Computed values

Sr$_2$Ag$_2$ZrSe$_3$S$_2$ [C2/m, #12] by SevenNet-0+D3(BJ) (machine-learned potential) -> VRH shear modulus G 20.47 GPa, modulus of elasticity (Hill average) 54.88 GPa, highest Gamma-point phonon wavenumber of the calculated cell 282.8 cm^-1, ΔH$_{mix}$ relative to Sr$_2$Ag$_2$ZrS$_5$ (C2/m) and Sr$_2$Ag$_2$ZrSe$_5$ (C2/m) -2.597 meV/atom, Poisson's ratio (Voigt–Reuss–Hill average) 0.341, polycrystalline longitudinal elastic wave velocity v$_l$ 3.919 km/s
Ta$_3$WN$_4$ [P$\bar{6}$m2, #187] by PET-OMat-S (machine-learned potential) -> VRH shear modulus G 203.4 GPa, modulus of elasticity (Hill average) 509.4 GPa, second-order elastic constant C$_{11}$ 629.3 GPa, second-order elastic constant C$_{12}$ 192.4 GPa, second-order elastic constant C$_{13}$ 185.3 GPa, second-order elastic constant C$_{33}$ 704.9 GPa